First-principles data

r2SCAN + SOC predicts that Cu₂SnS₃ (Cmc2₁) (remark: The undoped crystal's own electrons and holes change the coefficient by 10 μV/K or more up to 10¹⁹ per cm³ at 300 K, up to 10²⁰ at 600 K and up to 10²⁰ at 900 K, and the second set's often at heavier doping and lower temperature too. Those values, of which some even have their sign reversed, hang on the gap, and on giving electrons and holes the same relaxation time. r2SCAN usually makes a gap too narrow. HSE06 gives these bands a gap of 0.70 eV) has a thermopower S (undoped, a direction, 300 K) of -114 μV/K, a thermopower S (undoped, a direction, 600 K) of -106 μV/K, a thermopower S (undoped, a direction, 900 K) of -114 μV/K, a Seebeck coefficient along b at zero doping and T = 300 K of -63 μV/K, a Seebeck coefficient along b at zero doping and T = 600 K of -50 μV/K and a Seebeck coefficient along b at zero doping and T = 900 K of -49 μV/K.

r2SCAN meta-GGA predicts that LuAuIn (P-62m) has a volume of 21.8 Å^3/atom.

r2SCAN meta-GGA predicts that Cs2NbF6 (P-3m1) has a Cs-site Vzz of -2.31 ×10²¹ V/m², a (Vxx − Vyy)/Vzz at the Cs site of 0.00, a modulus of the cesium nuclear quadrupole coupling e²Qq/h of 0.191 MHz, a highest-frequency Cs NQR line of 0.041 MHz, a Nb-site Vzz of -10.2 ×10²¹ V/m² and a (Vxx − Vyy)/Vzz at the Nb site of 0.00.

r2SCAN with HSE06 band edges predicts that O vacancy in La4Zr3O12 (P1) (site 1a at 0.66 0.49 0.18) has an emission linewidth at 300 K for hole capture by the +1 charge state of 0.62 eV.

r2SCAN+rVV10 with HSE06 band edges gives B3 beryllium telluride (110) contacted by orthorhombic scandium monogermanide (010) (remark: this method failed a lab check: a barrier's change between two metals on one substrate) a Schottky barrier height for electrons of 1.23 eV and a Schottky barrier height for holes of 1.15 eV.

r2SCAN meta-GGA gives Y₄Fe₂InGe₄ (C2/m) (remark: metallic, and in good metals electrons carry most of the heat) a B/G of 1.53, a longitudinal sound velocity vL of 5.00 km s⁻¹, a shear wave velocity of 2.95 km s⁻¹, a Debye sound velocity vD of 3.27 km s⁻¹, a TD of 357 K and a minimum phonon thermal conductivity of 0.81 W/m·K.

r2SCAN meta-GGA gives V₆AuGe (Pm3̄) a minimum V–V interatomic distance of 2.38 Å, a NN V–Ge separation of 2.70 Å and a NN V–Au separation of 2.71 Å.

r2SCAN shifted to the HSE06 gap predicts that CuAuS₄ (P2/c) has a calculated blueshift of the absorption onset from the bandgap of 0.45 eV, a direct-transition absorption onset at α = 10 × 10⁴ cm⁻¹ of 1.28 eV, a direct absorption coefficient at 589 nm of 52 per μm and a η_max of an ideal 0.5 μm thick solar cell (direct transitions only) of 15.4 %.